| compound | space group | method | remark | result |
|---|---|---|---|---|
| Tm4Si2O7S3 | I41/amd | r2SCAN shifted to the HSE06 gap | 4f levels left out | direct absorption onset at α = 1 μm⁻¹ 4.01 eV; computed E_onset − Eg 0.36 eV; direct absorption onset at α = 10 μm⁻¹ 4.54 eV; linear absorption coefficient (direct transitions, 589 nm) 0.00 per μm; ideal PCE at 0.5 μm absorber thickness (direct transitions only) 0.0 % |
| CaBeAsF | P4/nmm | r²SCAN | - | magnitude of CQ(Be) 0.024 MHz; highest Be NQR frequency 0.012 MHz; Vzz at the As nucleus -2.16 ×10²¹ V/m²; As quadrupolar asymmetry parameter ηQ 0.00; magnitude of CQ(As) 16.2 MHz; highest As NQR frequency 8.11 MHz |